When MnNi$_{5}$Ga$_{6}$ [Immm] is calculated with PBEsol+DMFT (remark: not the ground state), the γ is 42.07 mJ/(mol K²).
When Ca$_{2}$Ga$_{2}$Ge [C2/m] is calculated with DFT (r2SCAN), the E_above_hull is 131 meV/atom, the cohesive energy per atom is 3.29 eV/atom, the DOS(E$_{F}$) is 0.27 per eV per atom, the band value of the electronic specific heat coefficient is 3.20 mJ/(mol K²) and the mass density is 4.23 g/cc.
When the (010) surface plane of VCo$_{5}$ [Cmmm] (10.5 Å film) is calculated with PBEsol+DMFT, the γ is 55.338 mJ/(mol K²).
When Rh2ZnIn [P4/mmm] is calculated with PBEsol+DMFT, the γ is 3.504 mJ/(mol K²).